Simulation summary

Formula; Symmetry; System; Functional; Remark; Work function Φ [eV]
GaMgTm; P-62m; (11-21) face, top layer 2 Ga, then 2 Tm; r2SCAN; -; 4.04
V3S; I-42m; (100) face, top layer V, then 2 V; r2SCAN; -; 3.50
Al6Cu3Sr2; -; (10-10) slab, film thickness ~13 Å, plane indexed on the ordered lattice, Ni replacing the outermost Cu atoms; PBEsol; -; 3.03
PtUGe; Imm2; (011) face, top layer Pt, then U; r2SCAN; -; 3.52
Ga3ZnTi2; Cmmm; (001) face, top layer Ti2Ga, then ZnGa2; r2SCAN; -; 4.36
MgCa5; P-6m2; (11-20) face, thickness t = 7.6 Å; AM05; -; 1.46
La5As4Br; I4/m; (001) surface; r2SCAN+rVV10; -; 2.75
AlFe4VSi2; R-3m; (11-20) face, top layer AlFe4VSi2, then AlFe4VSi2; r2SCAN; -; 4.86
GaY3S; Cmcm; (001) face, top layer half a layer of YGa, then Y; r2SCAN+rVV10; -; 3.36
modderite (CoAs); -; (101) face, top layer As, then Co2As; r2SCAN; -; 5.13
ZrNiBaS3; Cmcm; (001) face, top layer BaNiS, then S; r2SCAN; -; 2.76
Co2As; Amm2; (131) surface, ending in CoAs0.5 (out of CoAs) over 3 Co; r2SCAN; -; 4.47
BiAg3Se4; C2/m; (100) face, top layer Se, then 2 Ag; r2SCAN; -; 5.49
W3N2; R-3m; (01-12) surface; r2SCAN; -; 4.44
TaAu2; P6/mmm; (11-21) surface; r2SCAN+rVV10; -; 4.40
FeCoPI; -; sheet, +3% biaxial strain in its plane; optB88-vdW; doubtful; 3.28
D019 AlZr3; -; (10-10) face; r2SCAN; -; 3.34
NiMnSrP2; I-4m2; (101) face, top layer half a layer of Sr, then Mn; r2SCAN; -; 2.39
Pd10Mg5Si16; F-43m; (111) face, top layer MgSi6, then Mg; r2SCAN; -; 3.96
Zr4MgC3; R-3m; (0001) face, top layer Zr, then C; r2SCAN; -; 4.56
ZrNb2C3; Immm; (010) surface, 4.5 Å film; HSE12s+SOC; -; 3.08
Ti2NbHfC4; Cm; (010) face, thickness t = 6.3 Å; r2SCAN; -; 3.40
Al2Co3Mn; P-3m1; (0001) face, top layer half a layer of Co, then Al, Co and Al; r2SCAN; -; 4.47
La2Pd3ZnSn4; P-4m2; (001) surface, ending in Pd over 2 Sn; r2SCAN; -; 4.56
φ-AgIn2; I4/mcm; (110) surface; r2SCAN; -; 4.05
Fe4AgAl5; P4/mmm; (100) surface, ending in 5 Al over Fe4Ag; r2SCAN; -; 3.50
ZrLa3Sb5; P63/mcm; (10-10) face, top layer La, then Sb; r2SCAN+rVV10; -; 3.42
B2 AlPd; -; (100) face, top layer Al, then Pd; r2SCAN; -; 4.00
LaSbTe; P4/nmm; (001) face; r2SCAN+rVV10; -; 5.46
In5IrYb; P4/mmm; (001) face, top layer YbIn, then 2 In; r2SCAN; -; 3.62
Mn4YLaGe4; P4/mmm; (001) face, top layer Ge, then 2 Mn; r2SCAN; -; 4.96
AlW2; -; (11-20) slab, ~13 Å thick ({110} of the parent cubic lattice), outermost Al replaced by Pt; r2SCAN; -; 5.05